Calculations on C14 Laves phase KPb2 with r²SCAN yield a total magnetic moment of 0.00 μB per formula unit. With r2SCAN+rVV10, we obtain for Mg3Ni2Sn (space group Fd-3m, no. 227) a total magnetic moment of 0.00 μB per formula unit. Calculations on Sr3Pd2S (space group Cmmm) with r²SCAN yield a total magnetic moment of 0.00 μB per formula unit. Calculations on Ge3SeS2 (space group P3m1, no. 156) with r²SCAN yield a total magnetic moment of 0.00 μB per formula unit. Calculations on Al4GeO8 (space group C2/m, no. 12) with HSE06 yield a total magnetic moment of 0.00 μB per formula unit. Calculations on NiPd3Ag (space group C2/c, no. 15) with BLYP (remark: another spin order may be lower) yield a total magnetic moment of 1.48 μB per formula unit. Calculations on PtSbI (space group F-43m, no. 216) with r2SCAN+rVV10 yield a total magnetic moment of 0.00 μB per formula unit. With LAK, we obtain for BiFeO3 (space group Pm) (remark: not the ground state) a total magnetic moment of 5.0 μB per formula unit. With HSE06, we obtain for Na2ReF6 (space group P-3m1, no. 164) (remark: another spin order may be lower) a total magnetic moment of 3.00 μB per formula unit. With r2SCAN+rVV10, we obtain for LiCu2Al (space group Fm-3m, no. 225) a total magnetic moment of 0.00 μB per formula unit. Calculations on Ag3UO4 (space group I4/mmm, no. 139) with LDA+U (remark: another spin order may be lower) yield a total magnetic moment of 1.00 μB per formula unit. With r2SCAN+rVV10, we obtain for RbNaCd2Sb2 (space group P-3m1, no. 164) a total magnetic moment of 0.00 μB per formula unit. Calculations on RbSrBeF5 (space group P3m1, no. 156) with r²SCAN yield a total magnetic moment of 0.00 μB per formula unit. With optB86b-vdW, we obtain for MnZrS3 (space group P21/m) (remark: other calculations of this phase find no net moment) a total magnetic moment of 4.81 μB per formula unit. Calculations on HfCrP (space group Pnma, no. 62) with r²SCAN yield a total magnetic moment of 0.00 μB per formula unit. Calculations on Cu3Fe3Ge2S10 (space group P1, no. 1) with r²SCAN yield a total magnetic moment of 0.00 μB per formula unit. Calculations on CaFeO2 (space group I4_1/amd, no. 141) with r2SCAN+U yield a total magnetic moment of 0.00 μB per formula unit. Calculations on CuSiO3 (space group Pmma, no. 51) with HSE06+D3(BJ) (remark: not the ground state) yield a total magnetic moment of 1.0 μB per formula unit. Calculations on Cs4CuNiF8 (space group P4/mmm) with r²SCAN (remark: another spin order may be lower) yield a total magnetic moment of 3.00 μB per formula unit. With PBE+U, we obtain for BeEu3Pd8 (space group P63/mmc) (remark: another spin order may be lower) a total magnetic moment of 21.05 μB per formula unit. With HSEsol, we obtain for CuIn3Sb2Te2 (space group P-4m2, no. 115) a total magnetic moment of 0.00 μB per formula unit. Calculations on Fe4O5 (space group P1) with r2SCAN+U yield a total magnetic moment of 0.00 μB per formula unit. Calculations on HfNbTi2O8 (space group P-4m2, no. 115) with LAK (remark: another spin order may be lower) yield a total magnetic moment of 1.00 μB per formula unit. With r²SCAN, we obtain for URuP (space group Pnma, no. 62) a total magnetic moment of 0.00 μB per formula unit. Calculations on AgMnBr5 (space group P1, no. 1) with r2SCAN+U+rVV10 yield a total magnetic moment of 0.00 μB per formula unit. With PBEsol, we obtain for CoNi7Si2 (space group I4/mmm, no. 139) (remark: not the ground state) a total magnetic moment of 3.06 μB per formula unit. Calculations on YHfB8 (space group Cmmm, no. 65) with r²SCAN yield a total magnetic moment of 0.00 μB per formula unit. With r2SCAN+rVV10, we obtain for LiBaLaCl6 (space group P3, no. 143) a total magnetic moment of 0.00 μB per formula unit. Calculations on MgCd2ZnSe4 (space group I-4, no. 82) with r²SCAN yield a total magnetic moment of 0.00 μB per formula unit. With HSE06+D3, we obtain for Ge2Sb2TeSe2S2 (space group P-3m1, no. 164) a total magnetic moment of 0.00 μB per formula unit. Calculations on Y2AuAl6Ge4 (space group R-3m) with r²SCAN yield a total magnetic moment of 0.00 μB per formula unit. Calculations on C4H8K2N4NiO10 (space group P2_1/c, no. 14) with r2SCAN+U+rVV10 yield a total magnetic moment of 0.00 μB per formula unit.